First-principles data

With r2SCAN, we obtain for amorphous silicon scandium titanium oxide (Si0.78Sc0.13Ti0.09O1.935) (remark: a learned potential made the glass) a formation energy E_f of -3.018 eV per atom. With r2SCAN+rVV10 with HSE06 band edges, we obtain for substitutional selenium on the phosphorus site in SrCaP2 (space group #189) (4h site at (1/3, 2/3, 0.31), under growth conditions most favorable to the defect) a defect formation energy E^f for a mid-gap Fermi level of 1.45 eV. Calculations on nickel germanate (Ni2GeO4) (space group #227) with WC yield a highest spin moment of any atom of 1.575 Bohr magnetons. Experiment gives Ni2GeO4 (Fd-3m) an ordered moment of 2.2 μB (cubic, for Ni, 4.2 K). Calculations on zinc aluminate spinel (space group #227) (uniaxial [110] strain of -1.5%) with HSE06 yield a lowest zone-center optical phonon frequency (negative if imaginary) of 193.8 1/cm. Calculations on Mn6CAs2 (space group #162) (P = 10 GPa) with rev-vdW-DF2+SOC yield a density of states within about 0.2 eV of the Fermi energy of 1.227 states/eV per atom, a highest spin moment of any atom of 0.122 Bohr magnetons and a largest single-atom μ_orb (magnitude) of 0.003 Bohr magnetons. With rVV10, we obtain for a 2D form of Bi5SbS3Te6 (space group #8) (2-layer-thick film) a cleavage energy E_cl of 0.40 J m⁻². With r2SCAN, we obtain for K3AgZn2F9 (space group #164) a ρ × λ (worst axis) of 292 ×10⁻¹⁶ Ω m² and a charge-current spin polarization P_j of -100 %. With r2SCAN, we obtain for NdPP (NdP5O14) (space group #14) an average electron effective mass of 0.58 mₑ. Calculations on In5Se8 (space group #216) with r2SCAN+rVV10 yield a spin polarization of the density of states at the Fermi level of -21 %. With PET-OMAD-S (machine-learned potential), we obtain for La2GeSi (space group #38) a lowest zone-center optical phonon frequency (negative if imaginary) of 90.30 1/cm. With v2-sregTM, we obtain for Ti6InBi (space group #200) a density of states within about 0.2 eV of the Fermi energy of 1.638 states/eV per atom. Calculations on lanthanum vacancy (v_La) diffusion in La2IrAg (space group #11) (path: the easiest) with r2SCAN on a learned potential's paths yield a diffusion barrier of 0.79 eV.